* MgCr$_{2}$Te$_{4}$ (Fd$\bar{3}$m, No. 227), at 600 K: r²SCAN+rVV10 median free path (heat carriers) 53 nm, median speed (heat carriers) 1.9 km/s, median lifetime (heat carriers) 25 ps